Q: What does r2SCAN meta-GGA give for alpha-YSF in P4/nmm?
A: The implicit (volume expansion) part of the temperature derivative of the energy gap at 300 K is 0.10 meV/K, the implicit (lattice dilation) part of the zero-point bandgap correction is 18 meV and the implicit (lattice dilation) shift of Eg at 300 K from its static-lattice value is 38 meV.

Q: What does r2SCAN meta-GGA give for CuBeGaSe₃ (copper beryllium gallium selenide) in Cm, no. 8?
A: The implicit (volume expansion) part of the temperature derivative of the energy gap at 300 K is -0.12 meV/K, the implicit (lattice dilation) part of the zero-point bandgap correction is -31 meV and the implicit (lattice dilation) shift of Eg at 300 K from its static-lattice value is -48 meV.

Task: estimate the r2SCAN meta-GGA result for Ag2SiS3 in P21/c.
Answer: implicit (volume expansion) part of the temperature derivative of the energy gap at 300 K -0.07 meV/K, implicit (lattice dilation) part of the zero-point bandgap correction -8 meV and implicit (lattice dilation) shift of Eg at 300 K from its static-lattice value -24 meV

Q: What does r2SCAN meta-GGA give for IrSb₂ (iridium antimonide) in P2₁/c, no. 14?
A: The implicit (volume expansion) part of the temperature derivative of the energy gap at 300 K is -0.06 meV/K, the implicit (lattice dilation) part of the zero-point bandgap correction is -5 meV and the implicit (lattice dilation) shift of Eg at 300 K from its static-lattice value is -20 meV.

Task: estimate the r2SCAN meta-GGA result for monoclinic HfO₂.
Answer: explicit (electron-phonon) part of the temperature derivative of the energy gap at 300 K -0.49 meV/K, constant-volume zero-point band-gap renormalisation -467 meV and electron-phonon renormalization of the band gap at 300 K (fixed lattice) -541 meV

Task: estimate the r2SCAN meta-GGA result for Pr₂Be₂GeO₇ in P4̄2₁m, no. 113 (remark: 4f levels left out).
Answer: explicit (electron-phonon) part of the temperature derivative of the energy gap at 300 K -0.80 meV/K, constant-volume zero-point band-gap renormalisation -577 meV and electron-phonon renormalization of the band gap at 300 K (fixed lattice) -700 meV

Q: What does r2SCAN meta-GGA give for Li4Ta3NbO12 in R3?
A: The rate of change of band-gap energy with temperature at 300 K is -1.07 meV/K, the zero-point renormalisation (ZPR) of Eg is -695 meV, the ΔEg at 300 K relative to the static-lattice gap is -876 meV, the change in band gap from 0 to 300 K is -181 meV and the average high-frequency dielectric constant ε∞ is 4.70.

Q: What does r2SCAN meta-GGA give for BeSiP₂ in I4̄2d, no. 122?
A: The implicit (volume expansion) part of the temperature derivative of the energy gap at 300 K is 0.04 meV/K, the implicit (lattice dilation) part of the zero-point bandgap correction is 18 meV and the implicit (lattice dilation) shift of Eg at 300 K from its static-lattice value is 23 meV.